Formula, Space group, Theory, Result, experiment
Fe2RhPt, P4/mmm, r2SCAN, elastic constant (C11) 293 GPa; elastic constant (C12) 153 GPa; elastic constant (C13) 187 GPa; elastic constant (C33) 302 GPa; elastic constant (C44) 135 GPa; elastic constant (C66) 145 GPa, -
SrBiAuSe3, P21/m, r²SCAN+rVV10, elastic constant (C44) 12.6 GPa; elastic constant (C55) 8.3 GPa; elastic constant (C66) 56.0 GPa; elastic constant (C15) -3.0 GPa; elastic constant (C25) -3.8 GPa; elastic constant (C35) -1.0 GPa, -
millerite (NiS), R3m, optB86b-vdW, spin moment of Ni 0.00 μB, "NiS (B8, P63/mmc): ordered moment 1.5 μB (for Ni, 0 K)"
MgZn3Ga, P21/m, r2SCAN, states at the Fermi level per eV per atom of its element (Zn 3d) 0.007; states at the Fermi level per eV per atom of its element (Ga 4s) 0.065; states at the Fermi level per eV per atom of its element (Ga 4p) 0.37, -